Computed values

La3MgCo (space group C2/m) by DFT (r2SCAN) -> absorption cross section per particle volume (C_abs/V) for a small sphere immersed in water, 400 to 700 nm 17 μm²/μm³, absorption cross section per particle volume (C_abs/V) for a small sphere immersed in water, 700 to 1350 nm 5.0 μm²/μm³
MgPt2Sn2 (space group C2/m) by DFT (r2SCAN) -> absorption cross section per particle volume (C_abs/V) for a small sphere immersed in water, 400 to 700 nm 16 μm²/μm³, absorption cross section per particle volume (C_abs/V) for a small sphere immersed in water, 700 to 1350 nm 5.5 μm²/μm³
Pt4ZnSi3 (space group Pm) by DFT (r2SCAN) -> absorption cross section per particle volume (C_abs/V) for a small sphere immersed in water, 400 to 700 nm 10 μm²/μm³, absorption cross section per particle volume (C_abs/V) for a small sphere immersed in water, 700 to 1350 nm 5.2 μm²/μm³
Ag₂Au₄Zn₉ (space group P-3m1) by DFT (r2SCAN) -> absorption cross section per particle volume (C_abs/V) for a small sphere immersed in water, 400 to 700 nm 11 μm²/μm³, absorption cross section per particle volume (C_abs/V) for a small sphere immersed in water, 700 to 1350 nm 2.8 μm²/μm³
Pt₆InBi (space group P4/mmm) by DFT (r2SCAN) -> absorption cross section per particle volume (C_abs/V) for a small sphere immersed in water, 400 to 700 nm 8.9 μm²/μm³, absorption cross section per particle volume (C_abs/V) for a small sphere immersed in water, 700 to 1350 nm 2.1 μm²/μm³
Mg4Ir2SnGe (space group P-6m2) by DFT (r2SCAN) -> absorption cross section per particle volume (C_abs/V) for a small sphere immersed in water, 400 to 700 nm 19 μm²/μm³, absorption cross section per particle volume (C_abs/V) for a small sphere immersed in water, 700 to 1350 nm 5.0 μm²/μm³
Co₈Au (space group I4/mmm) by DFT (r2SCAN) -> absorption cross section per particle volume (C_abs/V) for a small sphere immersed in water, 400 to 700 nm 15 μm²/μm³, absorption cross section per particle volume (C_abs/V) for a small sphere immersed in water, 700 to 1350 nm 3.3 μm²/μm³
Ag₂AuGe (space group F-43m) by DFT (r2SCAN) -> absorption cross section per particle volume (C_abs/V) for a small sphere immersed in water, 400 to 700 nm 13 μm²/μm³, absorption cross section per particle volume (C_abs/V) for a small sphere immersed in water, 700 to 1350 nm 3.3 μm²/μm³
Mg₄PtAu (space group P4/mmm) by DFT (r2SCAN) -> absorption cross section per particle volume (C_abs/V) for a small sphere immersed in water, 400 to 700 nm 17 μm²/μm³, absorption cross section per particle volume (C_abs/V) for a small sphere immersed in water, 700 to 1350 nm 3.6 μm²/μm³
LaCuSn₃ (space group Cmmm) by DFT (r2SCAN) -> absorption cross section per particle volume (C_abs/V) for a small sphere immersed in water, 400 to 700 nm 16 μm²/μm³, absorption cross section per particle volume (C_abs/V) for a small sphere immersed in water, 700 to 1350 nm 4.5 μm²/μm³
Sc2HfNbO (space group P4/mmm) by DFT (r2SCAN) -> absorption cross section per particle volume (C_abs/V) for a small sphere immersed in water, 400 to 700 nm 16 μm²/μm³, absorption cross section per particle volume (C_abs/V) for a small sphere immersed in water, 700 to 1350 nm 5.8 μm²/μm³
LiMg4PdAu2 (space group R-3m) by DFT (r2SCAN) -> absorption cross section per particle volume (C_abs/V) for a small sphere immersed in water, 400 to 700 nm 22 μm²/μm³, absorption cross section per particle volume (C_abs/V) for a small sphere immersed in water, 700 to 1350 nm 2.3 μm²/μm³